Calculated properties

Formula & Symmetry & System & Method & Remark & Result & experimental value \\
\hline
Er2Mg2Ru intermetallic & I4/mmm, No. 139 & - & r2SCAN meta-GGA & - & ρ(300 K) 11.0 micro-ohm cm & - \\
aluminum nitride AlN & Pm-3n, No. 223 & - & r2SCAN meta-GGA & - & density 2.70 g/cm^3; energy above the convex hull of competing phases 134 meV/atom; atomisation energy per atom 5.69 eV/atom & AlN (hexagonal, P63mc): density = 3.25 g/cm³ (293 K), cohesive energy = 5.8 eV per atom (atomization energy from thermochemical data at 298 K) \\
strontium bismuth iodide Sr4BiI5 & C2/m, No. 12 & Te-for-I substitution, atomic position 4i: 0.33, 0, 0.15 & r2SCAN+rVV10 with HSE06 band edges & further charges may be stable & acceptor level (-/0) above Ev 0.47 eV; acceptor level (-/0) below Ec 1.51 eV & - \\
LaSn intermetallic & Cmmm, No. 65 & - & r2SCAN meta-GGA & - & ratio of absorption cross-section to particle volume for a small sphere suspended in water at wavelengths of 400 to 700 nm 14 μm²/μm³; ratio of absorption cross-section to particle volume for a small sphere suspended in water at wavelengths of 700 to 1350 nm 4.2 μm²/μm³ & - \\
RhCaTeO6 & P312, No. 149 & - & r2SCAN meta-GGA & - & principal EFG component Vzz at the Ca site -1.48 ×10²¹ V/m²; asymmetry parameter of the electric field gradient at Ca 0.18; absolute value of the nuclear quadrupole coupling constant of calcium 1.46 MHz; highest NQR transition frequency for Ca 0.311 MHz; principal EFG component Vzz at the Rh site -17.5 ×10²¹ V/m²; asymmetry parameter of the electric field gradient at Rh 0.07 & - \\
Ru2PtGa3 & P4/mmm & - & WC & - & calculated band gap 0.00 eV & - \\
Al5Ho3O12 garnet & - & - & r2SCAN meta-GGA & - & VB1–VB2 splitting 0.00 eV & - \\
Ga2MgTeO6 & C2/c, No. 15 & - & r2SCAN meta-GGA & - & shear modulus G 51.3 GPa; Young modulus 133 GPa; Poisson's ratio (μ) 0.30; density 5.37 g/cm^3; hydrostatic bulk modulus 103 GPa; universal anisotropy index A^U 0.90 & - \\